Ca7 H12 I2 [P-6] / r2SCAN shifted to the HSE06 gap / energy at which direct absorption first reaches 1 per micrometre 4.59 eV / calculated energy difference ΔE (absorption onset minus band gap) 0.40 eV / energy at which direct absorption first reaches 10 per micrometre 4.82 eV / linear absorption coefficient (direct transitions, 589 nm) 0.00 per μm / ideal solar cell efficiency for a 0.5 μm thick absorber with direct absorption only 0.0 %
NpCl3F [C2/m] / r2SCAN+rVV10 shifted to the HSE06 gap / energy at which direct absorption first reaches 1 per micrometre 3.32 eV / calculated energy difference ΔE (absorption onset minus band gap) 0.27 eV / energy at which direct absorption first reaches 10 per micrometre 4.66 eV / linear absorption coefficient (direct transitions, 589 nm) 0.00 per μm / ideal solar cell efficiency for a 0.5 μm thick absorber with direct absorption only 2.3 %
Mg4 Na1 O12 V3 [I-42d] / r2SCAN shifted to the HSE06 gap / energy at which direct absorption first reaches 1 per micrometre 5.04 eV / calculated energy difference ΔE (absorption onset minus band gap) 0.07 eV / energy at which direct absorption first reaches 10 per micrometre 5.18 eV / linear absorption coefficient (direct transitions, 589 nm) 0.00 per μm / ideal solar cell efficiency for a 0.5 μm thick absorber with direct absorption only 0.0 %
CsNaPbF6 [P312] / r2SCAN shifted to the HSE06 gap / energy at which direct absorption first reaches 1 per micrometre 5.91 eV / calculated energy difference ΔE (absorption onset minus band gap) 0.15 eV / energy at which direct absorption first reaches 10 per micrometre 6.26 eV / linear absorption coefficient (direct transitions, 589 nm) 0.00 per μm / ideal solar cell efficiency for a 0.5 μm thick absorber with direct absorption only 0.0 %
C8H18O12U [P-1] / r2SCAN+rVV10 shifted to the HSE06 gap / energy at which direct absorption first reaches 1 per micrometre 4.60 eV / calculated energy difference ΔE (absorption onset minus band gap) 0.02 eV / energy at which direct absorption first reaches 10 per micrometre 5.46 eV / linear absorption coefficient (direct transitions, 589 nm) 0.00 per μm / ideal solar cell efficiency for a 0.5 μm thick absorber with direct absorption only 0.0 %
Na2 P1 S2 Se1 [C2/m] / r2SCAN shifted to the HSE06 gap / energy at which direct absorption first reaches 1 per micrometre 4.07 eV / calculated energy difference ΔE (absorption onset minus band gap) 0.52 eV / energy at which direct absorption first reaches 10 per micrometre 4.32 eV / linear absorption coefficient (direct transitions, 589 nm) 0.00 per μm / ideal solar cell efficiency for a 0.5 μm thick absorber with direct absorption only 0.0 %
C5H4N2O2 [Pnma] / r2SCAN+rVV10 shifted to the HSE06 gap / energy at which direct absorption first reaches 1 per micrometre 4.15 eV / calculated energy difference ΔE (absorption onset minus band gap) 0.21 eV / energy at which direct absorption first reaches 10 per micrometre 4.84 eV / linear absorption coefficient (direct transitions, 589 nm) 0.00 per μm / ideal solar cell efficiency for a 0.5 μm thick absorber with direct absorption only 0.0 %
C12H11CdN9O3 [C2] / r2SCAN+rVV10 shifted to the HSE06 gap / energy at which direct absorption first reaches 1 per micrometre 4.33 eV / calculated energy difference ΔE (absorption onset minus band gap) 0.48 eV / energy at which direct absorption first reaches 10 per micrometre 4.41 eV / linear absorption coefficient (direct transitions, 589 nm) 0.00 per μm / ideal solar cell efficiency for a 0.5 μm thick absorber with direct absorption only 0.0 %
C4H14F5N2Sc [Ibam] / r2SCAN+rVV10 shifted to the HSE06 gap / energy at which direct absorption first reaches 1 per micrometre 8.87 eV / calculated energy difference ΔE (absorption onset minus band gap) 0.05 eV / energy at which direct absorption first reaches 10 per micrometre 9.13 eV / linear absorption coefficient (direct transitions, 589 nm) 0.00 per μm / ideal solar cell efficiency for a 0.5 μm thick absorber with direct absorption only 0.0 %
O3 Rh1 Sc1 [P21/c] / r2SCAN shifted to the HSE06 gap / energy at which direct absorption first reaches 1 per micrometre 3.22 eV / calculated energy difference ΔE (absorption onset minus band gap) 0.24 eV / energy at which direct absorption first reaches 10 per micrometre 3.51 eV / linear absorption coefficient (direct transitions, 589 nm) 0.00 per μm / ideal solar cell efficiency for a 0.5 μm thick absorber with direct absorption only 2.8 %
Cl2 Cu1 Ni2 O6 Se2 [C2/m] / r2SCAN+U+rVV10 shifted to the HSE06 gap / energy at which direct absorption first reaches 1 per micrometre 3.97 eV / calculated energy difference ΔE (absorption onset minus band gap) 0.44 eV / energy at which direct absorption first reaches 10 per micrometre 4.20 eV / linear absorption coefficient (direct transitions, 589 nm) 0.00 per μm / ideal solar cell efficiency for a 0.5 μm thick absorber with direct absorption only 0.1 %
Cl4 Li1 Mn1 Na1 [Imma] / r2SCAN+U shifted to the HSE06 gap / energy at which direct absorption first reaches 1 per micrometre 5.98 eV / calculated energy difference ΔE (absorption onset minus band gap) 0.75 eV / energy at which direct absorption first reaches 10 per micrometre 6.73 eV / linear absorption coefficient (direct transitions, 589 nm) 0.00 per μm / ideal solar cell efficiency for a 0.5 μm thick absorber with direct absorption only 0.0 %
Tl3Ac2PuS6 [C2/m] / r2SCAN+rVV10 shifted to the HSE06 gap / energy at which direct absorption first reaches 1 per micrometre 3.82 eV / calculated energy difference ΔE (absorption onset minus band gap) 0.85 eV / energy at which direct absorption first reaches 10 per micrometre 4.20 eV / linear absorption coefficient (direct transitions, 589 nm) 0.00 per μm / ideal solar cell efficiency for a 0.5 μm thick absorber with direct absorption only 1.2 %
Br6 Cl2 Mn1 Sn3 [C2/m] / r2SCAN+U+rVV10 shifted to the HSE06 gap / energy at which direct absorption first reaches 1 per micrometre 2.93 eV / calculated energy difference ΔE (absorption onset minus band gap) 0.23 eV / energy at which direct absorption first reaches 10 per micrometre 3.33 eV / linear absorption coefficient (direct transitions, 589 nm) 0.00 per μm / ideal solar cell efficiency for a 0.5 μm thick absorber with direct absorption only 4.9 %
In(TeO3)Br [P21/c] / r2SCAN+rVV10 shifted to the HSE06 gap / energy at which direct absorption first reaches 1 per micrometre 4.31 eV / calculated energy difference ΔE (absorption onset minus band gap) 0.12 eV / energy at which direct absorption first reaches 10 per micrometre 4.68 eV / linear absorption coefficient (direct transitions, 589 nm) 0.00 per μm / ideal solar cell efficiency for a 0.5 μm thick absorber with direct absorption only 0.0 %
Cl5 Rb2 S1 U1 [I4mm] / r2SCAN+U shifted to the HSE06 gap / energy at which direct absorption first reaches 1 per micrometre 3.22 eV / calculated energy difference ΔE (absorption onset minus band gap) 0.17 eV / energy at which direct absorption first reaches 10 per micrometre 3.62 eV / linear absorption coefficient (direct transitions, 589 nm) 0.00 per μm / ideal solar cell efficiency for a 0.5 μm thick absorber with direct absorption only 2.6 %